Calculated properties

TmPt5 in F-43m by r2SCAN => ρ 18.49 g/cc, DOS at EF 0.821 per eV per atom
amorphous In₁₉Se₈₁ by r2SCAN+rVV10 (remark: a learned potential made the glass) => mass density 4.88 g/cc
Ag₈Rh in I4/mmm by r2SCAN => ρ 10.59 g/cc, decomposition energy ΔEd (compound minus competing phases) 76 meV/atom, cohesive energy per atom 3.08 eV per atom, DOS at EF 0.35 per eV per atom
zinc tin phosphide in P4̄m2 by r2SCAN+rVV10 => ρ 4.57 g/cc, cohesive energy per atom 3.32 eV per atom; vs measured: ZnSnP2 (chalcopyrite, I-42d): density = 4.53 g/cm³ (from lattice constants)